Simulation summary

## F6 Ge1 Ti1 [No. 225]
r2SCAN+U shifted to the HSE06 gap results
direct absorption onset at α = 10 μm⁻¹: 5.65 eV
direct absorption coefficient at 589 nm: 0.00 per μm
theoretical maximum power conversion efficiency of a 0.5 μm thick solar cell from direct absorption: 0.0 %

## Br4 Ca1 H4 Sr3 [No. 99]
r2SCAN+SOC results
valence-band spin splitting Δ_v: 0.00 meV
spin-splitting energy ΔE (CB): 0.00 meV

## germanium(II) bromide [No. 14]
r2SCAN+rVV10 results
electron m* (∥ c): 0.45 m_0
electron effective mass along [010]: 0.51 m_0
effective electron mass along a*: 1.2 m_0

## Ge2 Hf1 O8 Ti1 [No. 47]
PBEsol results
lowest zone-centre optic mode frequency (negative when imaginary): -81.89 cm⁻¹

## Au1 Mo5 Ta6 [No. 71]
r2SCAN results
calculated band-gap energy: 0.00 eV

## C₂₄H₂₄N₆O₈S₂Zn [No. 2]
r2SCAN+rVV10 results
calculated band-gap energy: 1.89 eV

## Cs2Ag2HfSe4 [C222]
PBEsol results
electron band mass: 0.30 m_0

## Li2AgF3 [P-3m1], at 6 GPa
PBEsol results
50th-percentile optical transition energy: 7.993 eV